Computed values

Nb$_{2}$Co$_{2}$GaSb (space group I$\bar{4}$2d, no. 122); SevenNet-l3i5+D3(BJ) (machine-learned potential); unit cell volume: 396.8 Å³; number of formula units Z: 4